Simulation summary

tetragonal Pd-Ag-Au compound PdAgAu6 (space group P4/mmm) was studied in r2SCAN meta-GGA, where its energy of formation equals -0.08 eV per atom.
NbO2 (space group I41/a) was studied in r2SCAN + spin-orbit coupling (remark: The undoped crystal's own electrons and holes change the coefficient by 10 μV/K or more up to 10¹⁹ per cm³ at 600 K and up to 10²⁰ at 900 K, and the second set's often at heavier doping and lower temperature too. Those values, of which some even have their sign reversed, hang on the gap, and on giving electrons and holes the same relaxation time. r2SCAN usually makes a gap too narrow. HSE06 gives these bands a gap of 1.27 eV), where its undoped carriers of each sign (300 K) equals 8.5e+15 per cm³, its undoped carriers of each sign (600 K) equals 3.2e+18 per cm³ and its undoped carriers of each sign (900 K) equals 3.2e+19 per cm³.